Calculated properties

SiGeSe4O12 [P-1, triclinic] by SevenNet-l3i5 (machine-learned potential) → average volume per atom 14 Å3/atom
barium orthoborate [R-3c, rhombohedral], hole carriers by r2SCAN+SOC (remark: The holes are so heavy that they may hop rather than move in bands, which the calculation assumes) → thermopower at 300 K for a doping level of 1e+18 cm⁻³ 872 μV K⁻¹, thermopower at 300 K for a doping level of 1e+19 cm⁻³ 673 μV K⁻¹, thermopower at 300 K for a doping level of 1e+20 cm⁻³ 475 μV K⁻¹, thermopower at 300 K for a doping level of 1e+21 cm⁻³ 280 μV K⁻¹